Calculated properties

1. W2MoSi6 [C222]: PET-OMAD-S (machine-learned potential) volume of the conventional unit cell 239.0 Å³, number of atoms in the cell 18, volume per atom 13.28 Å³
2. trigonal InTlGeCl6 [No. 149]: r2SCAN+rVV10 volume of the conventional unit cell 267.1 Å³, number of atoms in the cell 9, volume per atom 29.68 Å³
3. hexagonal zirconium nitride [No. 187]: PET-OMAD-S (machine-learned potential) volume of the conventional unit cell 24.10 Å³, number of atoms in the cell 2, volume per atom 12.05 Å³
4. trigonal WTaSSe3 [No. 156]: optB88-vdW volume of the conventional unit cell 128.5 Å³, number of atoms in the cell 6
5. hexagonal manganese phosphide [No. 194]: AM05 (remark: doubtful: it relaxed to a cell whose proportions differ from the given one's by over 8%) volume of the conventional unit cell (4 atoms) 47.06 Å³
6. orthorhombic SiTeO4 [No. 62]: HSE06 volume of the conventional unit cell (Z = 4) 369.1 Å³
7. BaMnSn2Br8 [P-1]: r2SCAN+U+rVV10 volume of the conventional unit cell (12 atoms) 374.4 Å³
8. cubic RuCrTa2 [No. 225]: MACE-MPA-0 (machine-learned potential) volume of the conventional unit cell (16 atoms) 245.8 Å³
9. cyanospinel potassium tetracyanocadmate: LDA volume of the conventional unit cell 1937 Å³, number of atoms in the cell 88
10. MgTaHg6 [P-6m2]: PET-OMat-S (machine-learned potential) volume of the conventional unit cell 172.5 Å³, number of formula units Z 1
11. ilmenite NaBiO3 [R-3]: r2SCAN volume of the conventional unit cell (hexagonal axes, Z = 6) 428.7 Å³
12. rhombohedral Cu4Mg4Sm3La13 [No. 160]: PBEsol volume of the conventional unit cell (hexagonal axes) 2112 Å³, number of formula units Z 3
13. hexagonal AcKTe2 [No. 194]: PBEsol volume of the conventional unit cell (Z = 2) 327.3 Å³
14. tetragonal Cu2Ni [No. 139]: MEAM (force field) volume of the conventional unit cell (6 atoms) 68.96 Å³
15. trigonal Ga2Mn2Se5 [No. 164]: r2SCAN+rVV10 (remark: not the ground state) volume of the conventional unit cell 207.2 Å³, number of formula units Z 1, volume per atom 23.03 Å³
16. CuMnGaS3 [P1]: PET-OMat-S (machine-learned potential) volume of the conventional unit cell 119.5 Å³, number of atoms in the cell 6, volume per atom 19.91 Å³
17. triclinic Si2H6O2 [No. 1]: r2SCAN+D4 volume of the conventional unit cell 115.6 Å³, number of atoms in the cell 10
18. orthorhombic Zn5Pt6Mn [No. 65]: r2SCAN volume of the conventional unit cell 342.5 Å³, number of atoms in the cell 24, volume per atom 14.27 Å³
19. RuCoAl2 [P4/mmm]: LAK volume of the conventional unit cell (4 atoms) 50.63 Å³, volume per atom 12.66 Å³
20. cubic ZnCdNa2F6 [No. 225]: HSE06 volume of the conventional unit cell 588.3 Å³, number of formula units Z 4
21. cubic RuSi2 [No. 225]: SevenNet-0 (machine-learned potential) volume of the conventional unit cell 184.1 Å³, number of formula units Z 4
22. tetragonal CoCaSi [No. 129]: r2SCAN volume of the conventional unit cell 109.3 Å³, number of formula units Z 2
23. CaTi2Cu3 [P4/mmm]: HSE06 (remark: doubtful) volume of the conventional unit cell 101.4 Å³, number of atoms in the cell 6
24. monoclinic InCuLa2O6 [No. 14]: r2SCAN volume of the conventional unit cell (20 atoms) 258.4 Å³